Calculated properties

## Lu2Mo2C3 (space group C2/m, no. 12)
r²SCAN results
convex hull distance ΔE_hull: 44 meV atom⁻¹
cohesive energy of the solid: 6.56 eV per atom
DOS at the Fermi level: 0.29 per eV per atom
Sommerfeld parameter γ from the bare DOS at EF: 4.83 mJ/(mol K²)
D_calc: 9.78 g cm⁻³

## Ca3Ru2O7 (space group Cmc21)
r²SCAN results
convex hull distance ΔE_hull: 8 meV atom⁻¹
cohesive energy of the solid: 5.49 eV per atom
DOS at the Fermi level: 0.30 per eV per atom
Sommerfeld parameter γ from the bare DOS at EF: 8.5 mJ/(mol K²)
D_calc: 4.97 g cm⁻³

## Sr7Al13 (space group P-3m1)
r²SCAN results
convex hull distance ΔE_hull: 4 meV atom⁻¹
cohesive energy of the solid: 3.26 eV per atom
DOS at the Fermi level: 0.43 per eV per atom
Sommerfeld parameter γ from the bare DOS at EF: 20.2 mJ/(mol K²)
D_calc: 3.24 g cm⁻³

## Pd7AuSe2 (space group I4/mmm, no. 139)
r²SCAN results
convex hull distance ΔE_hull: 67 meV atom⁻¹
cohesive energy of the solid: 3.84 eV per atom
DOS at the Fermi level: 0.76 per eV per atom
Sommerfeld parameter γ from the bare DOS at EF: 17.8 mJ/(mol K²)
D_calc: 10.9 g cm⁻³
heat of formation with spin-orbit effects included: -0.124 eV per atom

## Zr2Pd4Au3 (space group C2/m)
r²SCAN results
convex hull distance ΔE_hull: 7 meV atom⁻¹
cohesive energy of the solid: 4.90 eV per atom
DOS at the Fermi level: 0.42 per eV per atom
Sommerfeld parameter γ from the bare DOS at EF: 8.91 mJ/(mol K²)
D_calc: 13.14 g cm⁻³
heat of formation with spin-orbit effects included: -0.684 eV per atom

## (SF3)(BF4) (space group R3, no. 146)
r2SCAN+rVV10, harmonic, at constant volume results
harmonic vibrational heat capacity at 298 K calculated with r2SCAN: 156.6 J/(mol K)

## ordered Mg0.5Zn0.5Te (space group Pmn2_1, no. 31)
r2SCAN+rVV10 results
vibrational contribution to the entropy at 50 K: 14.0 J/(mol K)
vibrational contribution to the entropy at 100 K: 32.8 J/(mol K)
vibrational contribution to the entropy at 200 K: 60.8 J/(mol K)
vibrational contribution to the entropy at 298 K: 79.2 J/(mol K)
vibrational contribution to the entropy at 600 K: 113.0 J/(mol K)
vibrational contribution to the entropy at 1000 K: 138.4 J/(mol K)

## NiPd2Ag (space group P4/mmm, no. 123)
r²SCAN results
convex hull distance ΔE_hull: 28 meV atom⁻¹
cohesive energy of the solid: 3.95 eV per atom
DOS at the Fermi level: 0.61 per eV per atom
Sommerfeld parameter γ from the bare DOS at EF: 5.72 mJ/(mol K²)
D_calc: 10.86 g cm⁻³